crystal & symmetry & functional & result \\
\hline
YPdAs & P-6m2 & PBEsol & cell volume V (Z = 1) 58.81 Å³ \\
SrCaMg$_4$O$_6$ & C2, No. 5 & r2SCAN & cell volume V 277.1 Å³; number of formula units Z 2; volume per atom 11.54 Å³ \\